r2SCAN+U run on MnTi2SbO8 (Cmmm), at T = 300 K finished: lattice thermal conductivity = 10 W/(m K), isotopically pure lattice thermal conductivity = 10 W/(m K), lattice thermal conductivity in 100 nm grains = 7.7 W/(m K), lattice thermal diffusivity = 3.7 mm²/s, isochoric heat capacity = 2.81 MJ/(m³ K), heat capacity weighted anharmonic linewidth percent of frequency = 2.7
r2SCAN+U run on Mg2NbMoO6 (R3), at 600 K finished: lattice thermal conductivity = 4.3 W/(m K), isotopically pure lattice thermal conductivity = 4.3 W/(m K), lattice thermal conductivity in 100 nm grains = 3.4 W/(m K), lattice thermal diffusivity = 1.2 mm²/s, isochoric heat capacity = 3.46 MJ/(m³ K), heat capacity weighted anharmonic linewidth percent of frequency = 4.2
r2SCAN meta-GGA run on Al2TiO5 (Cmc21), at 300 K finished: lattice thermal conductivity = 6.6 W/(m K), isotopically pure lattice thermal conductivity = 6.6 W/(m K), lattice thermal conductivity in 100 nm grains = 3.9 W/(m K), lattice thermal diffusivity = 2.4 mm²/s, isochoric heat capacity = 2.76 MJ/(m³ K), heat capacity weighted anharmonic linewidth percent of frequency = 5.2 [experiment: Al2TiO5 (Cmcm): thermal conductivity = 2 W/(m K)]
r2SCAN meta-GGA run on Cs3AuGe4 (Pmmn), at T = 300 K finished: lattice thermal conductivity = 0.41 W/(m K), isotopically pure lattice thermal conductivity = 0.41 W/(m K), lattice thermal conductivity in 100 nm grains = 0.34 W/(m K), lattice thermal diffusivity = 0.37 mm²/s, isochoric heat capacity = 1.10 MJ/(m³ K), heat capacity weighted anharmonic linewidth percent of frequency = 6.0
r2SCAN meta-GGA run on Ba2CuZnO2Se2 (P3m1), at 300 K finished: lattice thermal conductivity (a) = 2.7 W/(m K), lattice thermal conductivity (b) = 2.7 W/(m K), lattice thermal conductivity (c) = 1.5 W/(m K)
r2SCAN meta-GGA run on MgPtO3 (R3c), at T = 600 K finished: lattice thermal conductivity = 16 W/(m K), isotopically pure lattice thermal conductivity = 16 W/(m K), lattice thermal conductivity in 100 nm grains = 9.8 W/(m K), lattice thermal diffusivity = 4.5 mm²/s, isochoric heat capacity = 3.60 MJ/(m³ K), heat capacity weighted anharmonic linewidth percent of frequency = 1.4
r2SCAN meta-GGA run on Ag2Ga2TeS3 (C2), at 300 K finished: lattice thermal conductivity (a) = 0.67 W/(m K), lattice thermal conductivity (b) = 0.57 W/(m K), lattice thermal conductivity (c) = 0.70 W/(m K)
r2SCAN meta-GGA run on ordered Ge0.125Si0.875 (P-43m), at T = 300 K finished: lattice thermal conductivity = 69 W/(m K), isotopically pure lattice thermal conductivity = 76 W/(m K), lattice thermal conductivity in 100 nm grains = 22 W/(m K), lattice thermal diffusivity = 42 mm²/s, isochoric heat capacity = 1.64 MJ/(m³ K), heat capacity weighted anharmonic linewidth percent of frequency = 0.30
r2SCAN+U run on AgCrO2F2 (P21/m), at 300 K finished: lattice thermal conductivity = 2.1 W/(m K), isotopically pure lattice thermal conductivity = 2.1 W/(m K), lattice thermal conductivity in 100 nm grains = 1.9 W/(m K), lattice thermal diffusivity = 0.76 mm²/s, isochoric heat capacity = 2.71 MJ/(m³ K), heat capacity weighted anharmonic linewidth percent of frequency = 7.0
r2SCAN+rVV10 run on BaTb2S4 (Pnma), at 600 K finished: lattice thermal conductivity (a) = 1.3 W/(m K), lattice thermal conductivity (b) = 2.6 W/(m K), lattice thermal conductivity (c) = 1.4 W/(m K)
r2SCAN meta-GGA run on LiNdTi2O6 (Pmc21), at T = 600 K finished: lattice thermal conductivity (a) = 2.8 W/(m K), lattice thermal conductivity (b) = 2.5 W/(m K), lattice thermal conductivity (c) = 2.5 W/(m K)
r2SCAN meta-GGA run on Ca2TiO4 (Pnma), at T = 600 K finished: lattice thermal conductivity = 3.3 W/(m K), isotopically pure lattice thermal conductivity = 3.3 W/(m K), lattice thermal conductivity in 100 nm grains = 2.7 W/(m K), lattice thermal diffusivity = 1.3 mm²/s, isochoric heat capacity = 2.60 MJ/(m³ K), heat capacity weighted anharmonic linewidth percent of frequency = 3.6
r2SCAN+rVV10 run on CsAgUTe3 (Cmcm), at T = 300 K finished: lattice thermal conductivity (a) = 1.7 W/(m K), lattice thermal conductivity (b) = 0.55 W/(m K), lattice thermal conductivity (c) = 1.6 W/(m K)
r2SCAN+U run on barbosalite (Fe3(PO4)2(OH)2), at T = 600 K finished: lattice thermal conductivity = 2.0 W/(m K), isotopically pure lattice thermal conductivity = 2.0 W/(m K), lattice thermal conductivity in 100 nm grains = 1.9 W/(m K), lattice thermal diffusivity = 0.60 mm²/s, isochoric heat capacity = 3.27 MJ/(m³ K), heat capacity weighted anharmonic linewidth percent of frequency = 7.6
r2SCAN meta-GGA run on Cu4MnSi2S7 (C2), at T = 600 K finished: lattice thermal conductivity = 2.1 W/(m K), isotopically pure lattice thermal conductivity = 2.1 W/(m K), lattice thermal conductivity in 100 nm grains = 1.3 W/(m K), lattice thermal diffusivity = 0.95 mm²/s, isochoric heat capacity = 2.23 MJ/(m³ K), heat capacity weighted anharmonic linewidth percent of frequency = 7.2
r2SCAN meta-GGA run on PdF4 (Fdd2), at 600 K finished: lattice thermal conductivity = 1.9 W/(m K), isotopically pure lattice thermal conductivity = 1.9 W/(m K), lattice thermal conductivity in 100 nm grains = 1.6 W/(m K), lattice thermal diffusivity = 0.61 mm²/s, isochoric heat capacity = 3.11 MJ/(m³ K), heat capacity weighted anharmonic linewidth percent of frequency = 5.5
r2SCAN meta-GGA run on Zn2Sn2AsP3 (C2), at 600 K finished: lattice thermal conductivity = 11 W/(m K), isotopically pure lattice thermal conductivity = 12 W/(m K), lattice thermal conductivity in 100 nm grains = 4.7 W/(m K), lattice thermal diffusivity = 6.5 mm²/s, isochoric heat capacity = 1.74 MJ/(m³ K), heat capacity weighted anharmonic linewidth percent of frequency = 1.6
r2SCAN meta-GGA run on Cu2InAlS4 (I-42m), at T = 600 K finished: lattice thermal conductivity = 3.0 W/(m K), isotopically pure lattice thermal conductivity = 3.0 W/(m K), lattice thermal conductivity in 100 nm grains = 1.6 W/(m K), lattice thermal diffusivity = 1.5 mm²/s, isochoric heat capacity = 2.04 MJ/(m³ K), heat capacity weighted anharmonic linewidth percent of frequency = 6.7
r2SCAN meta-GGA run on SrCaAg2P2 (P-3m1), at 300 K finished: lattice thermal conductivity (a) = 3.0 W/(m K), lattice thermal conductivity (b) = 3.0 W/(m K), lattice thermal conductivity (c) = 1.9 W/(m K)
r2SCAN meta-GGA run on ordered GaSb0.5P0.5 (I-42d), at T = 600 K finished: lattice thermal conductivity = 12 W/(m K), isotopically pure lattice thermal conductivity = 12 W/(m K), lattice thermal conductivity in 100 nm grains = 5.3 W/(m K), lattice thermal diffusivity = 7.1 mm²/s, isochoric heat capacity = 1.68 MJ/(m³ K), heat capacity weighted anharmonic linewidth percent of frequency = 1.2
r2SCAN+U run on Sr3Mn2O6 (I4/mmm), at T = 300 K finished: lattice thermal conductivity = 5.8 W/(m K), isotopically pure lattice thermal conductivity = 5.8 W/(m K), lattice thermal conductivity in 100 nm grains = 4.2 W/(m K), lattice thermal diffusivity = 2.3 mm²/s, isochoric heat capacity = 2.55 MJ/(m³ K), heat capacity weighted anharmonic linewidth percent of frequency = 2.2
r2SCAN+rVV10 run on KCdAs (P4/nmm), at 300 K finished: lattice thermal conductivity (a) = 2.5 W/(m K), lattice thermal conductivity (b) = 2.5 W/(m K), lattice thermal conductivity (c) = 1.3 W/(m K)
r2SCAN meta-GGA run on calcium fluoride (CaF2) (Pnma), at T = 300 K finished: lattice thermal conductivity (a) = 2.9 W/(m K), lattice thermal conductivity (b) = 2.9 W/(m K), lattice thermal conductivity (c) = 2.7 W/(m K) [experiment: CaF2 (cubic, Fm-3m): thermal conductivity = 9.71 W/(m K) (single crystal, 309 K); CaF2 (fluorite, Fm-3m): thermal conductivity = 9.71 W/(m K)]
r2SCAN meta-GGA run on monoclinic aluminum niobate, at T = 600 K finished: lattice thermal conductivity = 5.7 W/(m K), isotopically pure lattice thermal conductivity = 5.7 W/(m K), lattice thermal conductivity in 100 nm grains = 4.2 W/(m K), lattice thermal diffusivity = 1.8 mm²/s, isochoric heat capacity = 3.16 MJ/(m³ K), heat capacity weighted anharmonic linewidth percent of frequency = 3.8
r2SCAN+rVV10 run on InSbS (Cm), at T = 300 K finished: lattice thermal conductivity (a) = 3.5 W/(m K), lattice thermal conductivity (b) = 6.8 W/(m K), lattice thermal conductivity (c) = 2.1 W/(m K)
r2SCAN meta-GGA run on scheelite samarium vanadate, at T = 600 K finished: lattice thermal conductivity = 3.5 W/(m K), isotopically pure lattice thermal conductivity = 3.6 W/(m K), lattice thermal conductivity in 100 nm grains = 2.9 W/(m K), lattice thermal diffusivity = 1.2 mm²/s, isochoric heat capacity = 3.05 MJ/(m³ K), heat capacity weighted anharmonic linewidth percent of frequency = 3.4
r2SCAN+rVV10 run on LaPS4 (I41/acd), at T = 300 K finished: lattice thermal conductivity = 2.3 W/(m K), isotopically pure lattice thermal conductivity = 2.3 W/(m K), lattice thermal conductivity in 100 nm grains = 1.3 W/(m K), lattice thermal diffusivity = 1.6 mm²/s, isochoric heat capacity = 1.45 MJ/(m³ K), heat capacity weighted anharmonic linewidth percent of frequency = 1.9
r2SCAN meta-GGA run on Cu2ScInO4 (P-3m1), at T = 600 K finished: lattice thermal conductivity = 10 W/(m K), isotopically pure lattice thermal conductivity = 10 W/(m K), lattice thermal conductivity in 100 nm grains = 6.3 W/(m K), lattice thermal diffusivity = 3.4 mm²/s, isochoric heat capacity = 2.94 MJ/(m³ K), heat capacity weighted anharmonic linewidth percent of frequency = 3.0
r2SCAN+U run on monoclinic FeAsO4 (P21/c), at 600 K finished: lattice thermal conductivity (a) = 2.4 W/(m K), lattice thermal conductivity (b) = 2.0 W/(m K), lattice thermal conductivity (c) = 2.8 W/(m K)
r2SCAN meta-GGA run on Fe3Al2Si3 (P-1), at T = 300 K finished: lattice thermal conductivity (a) = 11 W/(m K), lattice thermal conductivity (b) = 12 W/(m K), lattice thermal conductivity (c) = 11 W/(m K)
r2SCAN meta-GGA run on MgGa4O7 (C2/c), at 300 K finished: lattice thermal conductivity (a) = 6.0 W/(m K), lattice thermal conductivity (b) = 4.5 W/(m K), lattice thermal conductivity (c) = 8.6 W/(m K)
r2SCAN+U run on LaMnO4 (I41/amd), at T = 300 K finished: lattice thermal conductivity (a) = 7.1 W/(m K), lattice thermal conductivity (b) = 7.1 W/(m K), lattice thermal conductivity (c) = 9.9 W/(m K)